First-principles data

Formula, Space group, Method, ΔEf [eV/atom]
hexagonal FeRh3, "P6_3/mmc, no. 194", r2SCAN, -0.1
trigonal RbSm3Hf4Sb2Te2O24, "P-3, no. 147", r2SCAN, -2.7
monoclinic Rb3LaCe2Se6, "C2/m, no. 12", r²SCAN+rVV10, -2.0
monoclinic ZrRuF8, "P2/m, no. 10", r²SCAN+rVV10, -3.0